Calculated properties

| crystal | space group | theory | electronic specific heat coefficient [mJ/(mol K²)] |
|---|---|---|---|
| LaRuZnB$_2$ | I-4m2 | PBEsol+DMFT | 8.755 |